First-principles data

Crystal  Space group  Method  Result
InGaPSb  R3m  PET-MAD-S 1.6 (machine-learned potential)  conventional cell volume (hexagonal axes) 654.9 Å³; number of formula units Z 6
LiCoSn₄  I4/mcm  DFT (PBEsol)  conventional cell volume (24 atoms) 471.1 Å³
CaTaO₃  Pm3̄m  DFT-LDA  conventional cell volume (Z = 1) 61.33 Å³
NaGeSb  P3m1  DFT (r2SCAN)  conventional cell volume 83.22 Å³; number of atoms in the cell 3
LuBi₂O₄I  P4/mmm  DFT (r2SCAN)  conventional cell volume (8 atoms) 146.1 Å³; volume per atom 18.26 Å³
PtNi3Si4  Pm  DFT (PBE)  conventional cell volume (8 atoms) 104.3 Å³
MoMn₂Ga₂  I4/mmm  DFT (r2SCAN)  conventional cell volume (10 atoms) 149.8 Å³; volume per atom 14.98 Å³
InGa₃N₃Sb  Pmm2  DFT (PBE)  conventional cell volume 128.4 Å³; number of formula units Z 1
CdHgSe₂  P3m1  Stillinger-Weber (force field)  conventional cell volume 111.6 Å³; number of atoms in the cell 4; volume per atom 27.91 Å³
Bi2STe2  R3m  PBE+D3(BJ)  conventional cell volume (hexagonal axes) 456.2 Å³; number of formula units Z 3
VMnCd  I4mm  hybrid DFT (HSE06)  conventional cell volume 87.00 Å³; number of formula units Z 2
In4B  R-3  DFT (r2SCAN)  conventional cell volume (hexagonal axes) 4264 Å³; number of formula units Z 36; volume per atom 23.69 Å³
GaScSi2O7  C2  MACE-MPA-0 (machine-learned potential)  conventional cell volume (Z = 2) 246.6 Å³; volume per atom 11.21 Å³
HgZnTe2  Cm  r2SCAN+rVV10  conventional cell volume 499.0 Å³; number of atoms in the cell 16; volume per atom 31.19 Å³
Sc3Pt2  P-3m1  DFT (PBEsol)  conventional cell volume 99.18 Å³; number of atoms in the cell 5
MgYSc  P4/nmm  DFT (r2SCAN)  conventional cell volume (6 atoms) 161.0 Å³; volume per atom 26.83 Å³
Mg2CdN2  I4/mmm  PET-OMAD-S (machine-learned potential)  conventional cell volume 128.0 Å³; number of atoms in the cell 10; volume per atom 12.80 Å³
Cs2FeScO4  Pc  r2SCAN+U  conventional cell volume 321.4 Å³; number of formula units Z 2
ZrTeO₅  Amm2  MACE-MPA-0 (machine-learned potential)  conventional cell volume (Z = 2) 210.8 Å³
AgAl₅  Pmmm  hybrid DFT (HSE06)  conventional cell volume (6 atoms) 99.38 Å³; volume per atom 16.56 Å³
MgMn₄Sn₆  I4̄2m  DFT (r2SCAN)  conventional cell volume 469.7 Å³; number of formula units Z 2
Nb₃Co₂PdSi₃  P3m1  SevenNet-l3i5 (machine-learned potential)  conventional cell volume 144.0 Å³; number of formula units Z 1; volume per atom 16.00 Å³
LaMn2P2  I4/mmm  revTPSS  conventional cell volume 162.6 Å³; number of formula units Z 2
FeB-type YNi  -  MACE-MPA-0 (machine-learned potential)  conventional cell volume 162.3 Å³; number of atoms in the cell 8
GeZrO3  R3m  r2SCAN0  conventional cell volume (hexagonal axes) 212.0 Å³; number of formula units Z 3; volume per atom 14.13 Å³
Zn₂Sn₂GeO₈  C2  DFT (PBEsol)  conventional cell volume (26 atoms) 304.4 Å³
AlBP₂  R3m  MS2  conventional cell volume (hexagonal axes, 12 atoms) 190.6 Å³
xenotime-type HoAsO₄  -  DFT (r2SCAN)  conventional cell volume 309.4 Å³; number of atoms in the cell 24
rock-salt CdO  -  DFT-LDA  conventional cell volume 99.27 Å³; number of atoms in the cell 8
Ti2Cr  I4/mmm  DFT (r2SCAN)  conventional cell volume 90.66 Å³; number of atoms in the cell 6
SrMgPd4Sn2  R-3m  r2SCAN+D3(BJ)-ATM  conventional cell volume (hexagonal axes, 24 atoms) 474.4 Å³; volume per atom 19.76 Å³
Al₆P₅As  P4̄m2  SOGGA11  conventional cell volume 249.2 Å³; number of formula units Z 1